Formula	Symmetry	Theory	Electron mean free path λ at 300 K (r2SCAN, with any SOC correction) [nm]	ρ<sub>ph</sub>(300 K) [μΩ-cm]
Mg<sub>2</sub>ZnAl<sub>3</sub>	R-3m, No. 166	phonons alone in r2SCAN, at 300 K	9.4	8.66